1. Hf4GaSnC2 (P-6m2): r2SCAN meta-GGA E_hull 17 meV atom⁻¹, cohesive energy of the solid 6.69 eV/atom, D(EF) 0.26 per eV per atom, Sommerfeld constant without mass enhancement 4.88 mJ/(mol K²), crystal density 11.48 g/cm^3, ΔEf with SOC -0.846 eV/atom
2. RbTcH2Br8 (C2/m): r2SCAN+rVV10 E_hull 62 meV atom⁻¹, cohesive energy of the solid 2.64 eV/atom, D(EF) 0.30 per eV per atom, Sommerfeld constant without mass enhancement 8.4 mJ/(mol K²), crystal density 4.04 g/cm^3
3. Fe-Pd-Cu compound FePd8Cu2 (C2/m): r2SCAN meta-GGA E_hull 20 meV atom⁻¹, cohesive energy of the solid 4.22 eV/atom, D(EF) 0.66 per eV per atom, Sommerfeld constant without mass enhancement 17.3 mJ/(mol K²), crystal density 11.01 g/cm^3
4. Mg-Zr-Ni compound Mg14ZrNi (P-6m2): r2SCAN meta-GGA E_hull 109 meV atom⁻¹, cohesive energy of the solid 2.09 eV/atom, D(EF) 0.37 per eV per atom, Sommerfeld constant without mass enhancement 13.9 mJ/(mol K²), crystal density 2.40 g/cm^3
5. CaNiIrP2 (calcium nickel iridium phosphide) (I-4m2): r2SCAN meta-GGA E_hull 122 meV atom⁻¹, cohesive energy of the solid 4.98 eV/atom, D(EF) 0.62 per eV per atom, Sommerfeld constant without mass enhancement 7.25 mJ/(mol K²), crystal density 7.78 g/cm^3, ΔEf with SOC -0.848 eV/atom
6. Na3MnCr2Se6 (sodium manganese chromium selenide) (C2/m): r2SCAN meta-GGA E_hull 9 meV atom⁻¹, cohesive energy of the solid 3.45 eV/atom, D(EF) 0.28 per eV per atom, Sommerfeld constant without mass enhancement 8.0 mJ/(mol K²), crystal density 4.63 g/cm^3
7. Au-Zn-Ga compound Au5Zn2Ga2 (C2/m): r2SCAN meta-GGA E_hull 25 meV atom⁻¹, cohesive energy of the solid 3.04 eV/atom, D(EF) 0.29 per eV per atom, Sommerfeld constant without mass enhancement 6.12 mJ/(mol K²), crystal density 12.77 g/cm^3, ΔEf with SOC -0.194 eV/atom
8. Y-Zn-Ga compound Y3ZnGa (Cmcm): r2SCAN meta-GGA E_hull 54 meV atom⁻¹, cohesive energy of the solid 3.77 eV/atom, D(EF) 0.62 per eV per atom, Sommerfeld constant without mass enhancement 7.30 mJ/(mol K²), crystal density 5.36 g/cm^3
9. V2Mn3CoSi2 (vanadium manganese cobalt silicide) (R3m): r2SCAN meta-GGA E_hull 14 meV atom⁻¹, cohesive energy of the solid 4.57 eV/atom, D(EF) 0.06 per eV per atom, Sommerfeld constant without mass enhancement 1.12 mJ/(mol K²), crystal density 7.23 g/cm^3
10. Ti-V-Rh compound Ti5VRh6 (Immm): r2SCAN meta-GGA E_hull 0.0 meV atom⁻¹, cohesive energy of the solid 5.84 eV/atom, D(EF) 0.59 per eV per atom, Sommerfeld constant without mass enhancement 16.6 mJ/(mol K²), crystal density 8.61 g/cm^3
11. Ni-Ag compound Ni5Ag3 (Cmmm): r2SCAN meta-GGA E_hull 317 meV atom⁻¹, cohesive energy of the solid 3.67 eV/atom, D(EF) 0.82 per eV per atom, Sommerfeld constant without mass enhancement 15.44 mJ/(mol K²), crystal density 9.86 g/cm^3
12. Dy-Ni-Cd compound DyNi4Cd (F-43m): r2SCAN meta-GGA E_hull 0.0 meV atom⁻¹, D(EF) 0.51 per eV per atom, Sommerfeld constant without mass enhancement 7.14 mJ/(mol K²), crystal density 10.07 g/cm^3, total magnetization excluding 4f moments 0.62 μB per formula unit
13. Mg-Ag-In compound Mg2Ag2In (C2/c): r2SCAN meta-GGA E_hull 18 meV atom⁻¹, cohesive energy of the solid 2.47 eV/atom, D(EF) 0.25 per eV per atom, Sommerfeld constant without mass enhancement 3.00 mJ/(mol K²), crystal density 6.54 g/cm^3
14. Hf-V-Rh compound Hf2VRh (P4/mmm): r2SCAN meta-GGA E_hull 0.0 meV atom⁻¹, cohesive energy of the solid 6.23 eV/atom, D(EF) 0.83 per eV per atom, Sommerfeld constant without mass enhancement 7.80 mJ/(mol K²), crystal density 11.95 g/cm^3, ΔEf with SOC -0.525 eV/atom
15. Sc2ZrSb3 (scandium zirconium antimonide) (I4/mmm): r2SCAN+rVV10 E_hull 33 meV atom⁻¹, cohesive energy of the solid 4.80 eV/atom, D(EF) 0.35 per eV per atom, Sommerfeld constant without mass enhancement 4.92 mJ/(mol K²), crystal density 6.07 g/cm^3, ΔEf with SOC -1.001 eV/atom
16. Y3AgIn3Ge2 (yttrium silver indium germanide) (P-62m): r2SCAN meta-GGA E_hull 56 meV atom⁻¹, cohesive energy of the solid 3.99 eV/atom, D(EF) 0.43 per eV per atom, Sommerfeld constant without mass enhancement 9.09 mJ/(mol K²), crystal density 6.98 g/cm^3
17. Mn-Au-Zn compound MnAu14Zn (Amm2): r2SCAN meta-GGA E_hull 35 meV atom⁻¹, cohesive energy of the solid 3.35 eV/atom, D(EF) 0.31 per eV per atom, Sommerfeld constant without mass enhancement 11.5 mJ/(mol K²), crystal density 17.32 g/cm^3, ΔEf with SOC -0.068 eV/atom
18. La-Zr-Au-Al compound La2ZrAu3Al4 (P-4m2): r2SCAN meta-GGA E_hull 79 meV atom⁻¹, cohesive energy of the solid 4.52 eV/atom, D(EF) 0.55 per eV per atom, Sommerfeld constant without mass enhancement 12.9 mJ/(mol K²), crystal density 8.19 g/cm^3, ΔEf with SOC -0.733 eV/atom
19. Sc-Ni-Al compound Sc3NiAl2 (P4/mmm): r2SCAN meta-GGA E_hull 55 meV atom⁻¹, cohesive energy of the solid 4.46 eV/atom, D(EF) 0.43 per eV per atom, Sommerfeld constant without mass enhancement 6.12 mJ/(mol K²), crystal density 3.79 g/cm^3
20. La-Mn-Ga compound La2MnGa6 (Fm-3m): r2SCAN meta-GGA E_hull 5 meV atom⁻¹, cohesive energy of the solid 3.75 eV/atom, D(EF) 0.34 per eV per atom, Sommerfeld constant without mass enhancement 7.11 mJ/(mol K²), crystal density 6.78 g/cm^3
21. Mg-Pd-Ag compound Mg2Pd9Ag (P4/mmm): r2SCAN meta-GGA E_hull 13 meV atom⁻¹, cohesive energy of the solid 3.92 eV/atom, D(EF) 0.90 per eV per atom, Sommerfeld constant without mass enhancement 25.4 mJ/(mol K²), crystal density 10.11 g/cm^3
22. Y5GaSe4 (yttrium gallium selenide) (I4/m): r2SCAN meta-GGA E_hull 0.0 meV atom⁻¹, cohesive energy of the solid 5.19 eV/atom, D(EF) 0.30 per eV per atom, Sommerfeld constant without mass enhancement 7.2 mJ/(mol K²), crystal density 5.64 g/cm^3
23. Pd4Si (palladium silicide) (Fdd2): r2SCAN meta-GGA E_hull 83 meV atom⁻¹, cohesive energy of the solid 4.62 eV/atom, D(EF) 0.45 per eV per atom, Sommerfeld constant without mass enhancement 5.35 mJ/(mol K²), crystal density 9.90 g/cm^3 [lab value: Pd4Si (amorphous): Sommerfeld coefficient 1.55 ×10⁻⁴ k_B/K per atom (specific heat), density 10.3 g/cm³ (298 K)]
24. Mo-Fe-Pt compound MoFe4Pt (F-43m): r2SCAN meta-GGA E_hull 119 meV atom⁻¹, cohesive energy of the solid 5.03 eV/atom, D(EF) 0.58 per eV per atom, Sommerfeld constant without mass enhancement 8.28 mJ/(mol K²), crystal density 11.15 g/cm^3, ΔEf with SOC -0.028 eV/atom